Within r2SCAN+rVV10, ScS(100)/MgGeAs$_2$(001) is found to have a shortest distance across of 2.63 Å and an interface dipole of -2.30 eV.

Within HSE06+BSE, RbLaF4 [P4/mmm] (remark: doubtful) is found to have a binding energy of the lowest direct exciton of 2.247 eV, an energy of the lowest bright exciton of 6.648 eV and a refractive index at 589 nm with excitons of 1.589.

MgTeO$_4$ [P2/c, No. 13] was studied in r2SCAN + SOC, where its valence spin splitting equals 0.00 meV, its valence spin splitting coefficient α equals 0.00 eV Å, its conduction spin splitting equals 0.00 meV and its conduction spin splitting coefficient α equals 0.00 eV Å.

Within r2SCAN meta-GGA, Pd2CuGa [P4/mmm] is found to have a colour CIELAB (L*) of 82, a colour CIELAB (a*) of 0.00, a colour CIELAB (b*) of 5 and a colour CIELAB (C*) of 5.

Within r2SCAN meta-GGA, the (112) surface of MnTc$_2$B [Cmcm, No. 63] is found to have a surface energy of 2.81 J/m².

Within r2SCAN meta-GGA, Pt$_2$Cs$_3$O$_4$ [Cmcm, No. 63] is found to have a Curie Weiss temperature of -33 K.

Within r2SCAN meta-GGA, Al$_4$Bi$_2$BaO$_{12}$ [I4/m, No. 87] (remark: without LO-TO splitting) is found to have a top optical phonon of 763 cm⁻¹.

ZnCu$_2$SiTe$_2$S$_2$ [Fmm2, No. 42] was studied in HSE06 hybrid DFT, where its energy of formation equals -0.44 eV per atom.

VS$_2$O$_8$Cl [C2/m, No. 12] was studied in HSE06 hybrid DFT, where its theoretical least direct gap equals 2.05 eV.

FeCrP$_2$O$_8$ [P2$_1$/m, No. 11] was studied in r2SCAN+U, where its energy above hull equals 17 meV/atom and its density equals 3.73 g/cm³.

Within r2SCAN+U, CrK$_3$BrF$_6$ [Pbam, No. 55] is found to have a mean Bader charge (K) of 0.89 e, a mean Bader charge (Cr) of 2.32 e, a mean Bader charge (Br) of -0.78 e and a mean Bader charge (F) of -0.70 e.

PbBaGeO$_4$ [P2$_1$2$_1$2$_1$, No. 19] was studied in r2SCAN meta-GGA, where its electron density of states mass equals 5.4 m_e, its effective density of conduction states at 300 K equals 3.1e+20 per cm³, its distance to the next conduction band equals 0.00 eV, its hole mass equals 2.7 m_e, its hole density of states mass equals 5.8 m_e and its effective density of valence states at 300 K equals 3.5e+20 per cm³.